Computed values

* Bi2Mg3, (0001) slab, about 14 Å thick, with As for the outermost Bi: DFT (PBEsol) E_vac − E_CBM 5.01 eV
* YPd5In2 (space group I4/mmm): DFT (r2SCAN) unscreened plasma frequency 4.04 eV, RMS Fermi velocity 6.15 ×10⁵ m/s, bulk resistivity × electron mean free path 19.9 ×10⁻¹⁶ Ω m², minimum plasma energy ħω_p 3.56 eV, Drude plasma energy (maximum over directions) 4.25 eV, figure of merit ρλ along the optimal transport axis 17.9 ×10⁻¹⁶ Ω m²